[r2SCAN+rVV10] Bi3B5O12 (space group Pnma): elastic stiffness C11 = 158 GPa, elastic stiffness C12 = 40.3 GPa, elastic stiffness C13 = 52.0 GPa, elastic stiffness C22 = 148 GPa, elastic stiffness C23 = 35.4 GPa, elastic stiffness C33 = 128 GPa
[r²SCAN] lanthanum nickel germanide La2NiGe2 (space group C2/m): bulk modulus = 66.7 GPa
[DD-RSH-CAM] LiCsCN2 (space group P2/c), Zn replacing Li: E(+/-) - E_VBM = 4.18 eV, E_CBM - E(+/-) = 1.27 eV
[r2SCAN+rVV10] USb2O6(101) surface (space group C2/m), top layer O (out of SbO2), then O, SbO (out of SbO2) and U, from the bulk band edges: surface IP = 6.26 eV
[r2SCAN+rVV10] GdAlO3(001) covered by Nb3Te4(10-10) (remark: this method failed a lab check: work of separation): work per unit area to separate the interface into two free surfaces = 1.38 J m-2
[r2SCAN with HSE06 band edges] tristrontium tungstate (space group R-3), vanadium replacing W, site 3a at 0 0 0 (remark: further charges may be stable): emission FWHM at room temperature for electron capture in charge state 0 = 0.71 eV
[a fit to the RPA's screening (on r2SCAN's bands)] Be2SnSiAs4 (space group I-4): reciprocal screening length = 1.22 Å⁻¹
[MACE-MPA-0 (machine-learned potential)] barium scandium tantalum oxide Ba2ScTaO6 (space group P4/mmm) (remark: without LO-TO splitting): highest-frequency Γ mode without LO–TO splitting = 748 cm^-1
[HSE06] melt-quenched amorphous SiNO (atomic ratio Si:N:O = 36.4:18.2:45.5), electrons trapped by the film itself, mean over sites (remark: this method missed its lab check in oxides; a learned potential made the glass; HSE06 spreads holes too much in silica): vertical defect level above E_v, charge state -1 to 0 = 1.94 eV, E_C − E_t, vertical transition -1 → 0 = 3.51 eV, vertical defect level above E_v, charge state -2 to -1 = 2.16 eV, E_C − E_t, vertical transition -2 → -1 = 3.21 eV
[DD-RSH-CAM] ZnTe (space group F-43m), interstitial Cr: zero-phonon transition energy for electron capture by the q = +2 defect = 2.34 eV, relaxation energy E_rel (electron capture, initial charge +2) = 0.25 eV, ⟨ħω⟩ (e⁻ capture, initial q = +2) = 19 meV, emission peak energy for radiative electron capture in charge state +2 = 2.09 eV
[r2SCAN+U] NiPt12O16 (space group P-1): Ni 3d electron count per atom (filled states) = 8.2, nickel 3d band centre (filled states only, Fermi level at zero) = -4.29 eV, Pt 5d electron count per atom (filled states) = 8.1, platinum 5d band centre (filled states only, Fermi level at zero) = -3.41 eV, O 2p electron count per atom (filled states) = 4.9, oxygen 2p band centre (filled states only, Fermi level at zero) = -5.09 eV
[HSE06 + SOC] interface of InAs with In0.25Ga0.75As0.75Sb0.25, pseudomorphic on InP(001): CBM of In0.25Ga0.75As0.75Sb0.25 relative to InAs = 0.338 eV, VBM of InAs relative to In0.25Ga0.75As0.75Sb0.25 = -0.123 eV, calculated bandgap of InAs = 0.319 eV, calculated bandgap of In0.25Ga0.75As0.75Sb0.25 = 0.534 eV
[r2SCAN + SOC] silver indium telluride AgIn5Te8 (space group C2): spin-orbit split-off energy = 0.54 eV, valence-band spin-splitting energy = 3 meV, valence-band spin-splitting coefficient α = 0.29 eV Å, spin splitting of the conduction band = 6 meV, spin-splitting strength α in the conduction band = 0.45 eV Å
[r2SCAN+rVV10] intermetallic Mg8InBi6 (space group R-3): shortest Mg–Bi distance = 2.91 angstrom, shortest In–Bi distance = 3.26 angstrom
[r²SCAN] CdGe2O5 (space group P-1): elastic stiffness C44 = 80.6 GPa, elastic stiffness C55 = 69.0 GPa, elastic stiffness C66 = 55.9 GPa, elastic stiffness C14 = 5.3 GPa, elastic stiffness C15 = 41.4 GPa, elastic stiffness C16 = -47.4 GPa
[r²SCAN] calcium magnesium oxide Ca2MgO3 (space group Immm): mean atomic volume = 12.3 Å^3/atom
[r²SCAN] huntite-type YGa3(BO3)4 (space group R32): electric field gradient V_zz at Y = -4.82 ×10²¹ V/m², EFG asymmetry parameter η at the Y site = 0.00, electric field gradient V_zz at Ga = -1.26 ×10²¹ V/m², EFG asymmetry parameter η at the Ga site = 0.00, size of the Ga NMR quadrupolar coupling C_Q = 5.19 MHz, highest ν_NQR(Ga) = 2.60 MHz
[r2SCAN+rVV10 with HSE06 band edges] Al(111) on top of AlSb(110) (remark: this method failed a lab check: a barrier's change between two metals on one substrate): Schottky barrier to the conduction band = 0.921 eV, Schottky barrier to the valence band = 0.633 eV
[r2SCAN+rVV10] AlInP2(100) [zincblende (110)] covered by LiCoO2(10-14), lattice match 3: work per unit area to separate the interface into two free surfaces = 1.74 J m-2, d_min (film–substrate) = 1.81 angstrom, interfacial dipole energy = -0.737 eV
[r2SCAN with HSE06 band edges] Ca2BiGaO6 (space group P21/c), Ga on Bi's site: E(2+/+) - E_VBM = 0.99 eV, E_CBM - E(2+/+) = 1.76 eV, E(+/0) - E_VBM = 1.44 eV, E_CBM - E(+/0) = 1.30 eV, E(0/2-) - E_VBM = 1.61 eV, E_CBM - E(0/2-) = 1.13 eV
[HSE06] YLa2B3N6 (space group P-1): calculated direct band gap = 3.45 eV
[r²SCAN] Au4La2Ge3Sb (space group P-4m2): size of the Sb NMR quadrupolar coupling C_Q = 199 MHz, highest ν_NQR(Sb) = 59.7 MHz
[r²SCAN] intermetallic Au7Al5 (space group C2/m): average Bader charge of Au = -1.34 e, average Bader charge of Al = 1.88 e
[r2SCAN+U] Ba3La2Cr2Ti3O15 (space group Cmmm): E_hull = 13 meV per atom, density = 6.34 g/cm^3